DFT results

When CaAg2VO4 (space group P-1, #2) is calculated with r2SCAN+U, the unit cell volume (Z = 10) is 1145 Å³. We ran DFT-PBE on NaInS2 (space group R-3m, #166) and found that its unit cell volume (hexagonal axes) is 258.1 Å³ and its number of atoms in the cell is 12. When rock-salt CaO (space group Fm-3m) is calculated with AM05, the unit cell volume (8 atoms) is 109.0 Å³. We ran r2SCAN+rVV10 on Sr3PtBi2 (space group Pnma) and found that its unit cell volume is 786.7 Å³ and its number of formula units Z is 4. We ran r2SCAN+rVV10 on Ag4WS5 (space group I-4, #82) and found that its unit cell volume is 440.8 Å³, its number of formula units Z is 2 and its volume per atom is 22.04 Å³. When Cu2Sb2Se5 (space group C2/m, #12) is calculated with vdW-DF2, the unit cell volume is 520.8 Å³ and the number of atoms in the cell is 18. When MgZnSbI (space group P3m1, #156) is calculated with SevenNet-0 (machine-learned potential) (remark: doubtful: it relaxed to a cell whose proportions differ from the given one's by over 8%), the unit cell volume (Z = 1) is 139.7 Å³. When NbZrTi2As2 (space group Cmcm, #63) is calculated with DFT (r2SCAN), the unit cell volume is 407.3 Å³ and the number of formula units Z is 4. When H3PO4 (space group P2_1/c, #14) is calculated with rev-vdW-DF2, the unit cell volume (Z = 4) is 317.8 Å³. We ran HSE03 on LaNi2SbN (space group Cmcm) and found that its unit cell volume is 322.5 Å³ and its number of atoms in the cell is 20. When La2PbTe (space group R-3m, #166) is calculated with r2SCAN+rVV10, the unit cell volume (hexagonal axes) is 424.0 Å³ and the number of atoms in the cell is 12. When NaCu3TiS4 (space group P-43m) is calculated with DFT-PBEsol, the unit cell volume (9 atoms) is 172.6 Å³.